Simulation summary

Task: estimate the r2SCAN result for amorphous Mo72Ni28 (remark: a learned potential made the glass; this method failed its lab check).
Answer: total thermal conductivity at 300 K 7.65 W/m-K, κel(300 K) 6.82 W/m-K and lattice thermal conductivity at 300 K 0.84 W/m-K